Simulation summary

compound  space group  method  conduction-band effective mass [m_e]
Li3YAs2  No. 164  DFT-r2SCAN  0.33